With DFT-PBEsol, we obtain for Mg4S2SeTe [R3m] a volume of the unit cell (hexagonal axes, 24 atoms) of 635.1 Å³.

Calculations on intermetallic LuMg3 [P4/nmm] with DFT (r2SCAN) yield a unit cell volume (Z = 2) of 192.9 Å³.

Calculations on GaCrRhO6 (gallium chromium rhodium oxide) [P4_2nm] with DFT (r2SCAN) yield a volume of the unit cell (Z = 2) of 178.7 Å³.

Calculations on Mg5Zn(NO3)(OH)7F4 [P2_1] with r²SCAN+rVV10 yield a conventional cell volume of 531.4 Å³ and a number of atoms in the cell of 56.